crystal & space group & case & theory & result \\
\hline
MnNi7As2 & I4/mmm & - & DFT (r2SCAN) & cell volume per atom 12.4 Å³ per atom \\
CaY4Zn5 & P4/mmm & - & DFT (r2SCAN) & E_form -0.36 eV atom⁻¹ \\
VRe2O9 & Cmc2_1 & - & r2SCAN+U+rVV10 and HSE06 & ν of the strongest IR band 925 cm^-1; IR intensity of the most intense mode 1466 km/mol; sum of IR intensities 7476 km/mol; maximum polar LO phonon wavenumber 1084 cm^-1 \\
RbTlSiSe2S & C2/m & - & r2SCAN+rVV10 & Bader partial charge averaged over Rb sites 0.82 e; Bader partial charge averaged over Tl sites 0.55 e; Bader partial charge averaged over Si sites 2.44 e; Bader partial charge averaged over Se sites -1.20 e; Bader partial charge averaged over S sites -1.42 e \\
orthorhombic BaCO3(101)/cubic SrTiO3(100) junction & - & - & r2SCAN+rVV10 & ideal work of separation (W_sep) 0.95 J m-2; smallest cross-interface atomic separation 2.10 Å; interface dipole Δ -1.31 eV \\
Au5Ge & C2 & - & DFT (r2SCAN) & L* (CIELAB colour) 86; a* coordinate in CIELAB color space -2; b* 10; CIELAB chroma 10 \\
Ca3Ni7Zn2 & R-3m & - & DFT (r2SCAN) & N_3d(E_F) of Ca in states/(eV·Ca atom) 0.21; N_3d(E_F) of Ni in states/(eV·Ni atom) 0.87; N_3d(E_F) of Zn in states/(eV·Zn atom) 0.012 \\
holmium diboride & P6/mmm & - & DFT (r2SCAN) & position of the reflectivity dip 410 nm; reflectance at the dip 27 % \\
Ca2Rh3Ir2B4 & Fmmm & - & DFT (r2SCAN) & N_3d(E_F) of Ca in states/(eV·Ca atom) 0.18; N_4d(E_F) of Rh in states/(eV·Rh atom) 0.27; N_5d(E_F) of Ir in states/(eV·Ir atom) 0.44; N_2p(E_F) of B in states/(eV·B atom) 0.37 \\
Cs2AcScTe4 & P2/m & - & r2SCAN+rVV10 shifted to the HSE06 gap & calculated energy difference ΔE (absorption onset minus band gap) 0.44 eV; optical absorption edge at 10 μm⁻¹ (direct transitions only) 2.58 eV; direct optical absorption coefficient α at λ = 589 nm 0.11 per μm; ideal PCE at 0.5 μm absorber thickness (direct transitions only) 13.6 % \\
MgAgInTe3 & Cm & in the unit cell of MgAgGaTe3 & evGW0@PBEsol & calculated E_g 1.40 eV \\
Mn6RhPt & P4/mmm & - & DFT (r2SCAN) & main component V_zz of the EFG tensor at Rh -4.16 ×10²¹ V/m²; Rh quadrupolar asymmetry parameter η_Q 0.12 \\
CoF2 & P42/mnm & - & BLYP & c33 176 GPa; c44 32.7 GPa; c66 73.6 GPa \\
ScInS2 & R3m & - & DFT (r2SCAN) & maximum polar LO phonon wavenumber 369 cm^-1 \\
CsK5Mg6F18 & P4/mmm & - & r2SCAN+rVV10 & E_form -3.60 eV atom⁻¹ \\
LiBa4CrRe2O12 & R-3m & - & r2SCAN+U & modulus of elasticity in shear 64 GPa; Young modulus 165 GPa \\